{"compound": "LiSi2O4(OH)", "space_group": "C2/m", "method": "diffusion Monte Carlo on cohesion (with LDA's fixed nodes)", "cohesive energy by diffusion Monte Carlo [eV per atom]": 5.58}
{"compound": "Ca2(CN2)I2", "space_group": "C2/m", "method": "diffusion Monte Carlo on cohesion (with LDA's fixed nodes)", "cohesive energy by diffusion Monte Carlo [eV per atom]": 4.73}